First-principles data

Within GGA-PBEsol, Au₂InY₃ (P4/mmm, tetragonal) is found to have a conventional cell volume (6 atoms) of 140.8 Å³ and a volume per atom of 23.47 Å³.

Within r²SCAN, CaIn₄Mg₂Sr (R3̄m, rhombohedral) is found to have a unit-cell volume (hexagonal axes) of 679.0 Å³ and a number of atoms in the cell of 24.

Within r2SCAN+rVV10, Bi₅Ta₃ (P4/mmm, tetragonal) is found to have a cell volume (Z = 1) of 225.4 Å³ and a volume per atom of 28.18 Å³.

Sr3CaF8 (I4/mmm) was studied in r2SCAN+D3(BJ)-ATM, where its volume of the conventional unit cell equals 368.4 Å³, its number of atoms in the cell equals 24 and its volume per atom equals 15.35 Å³.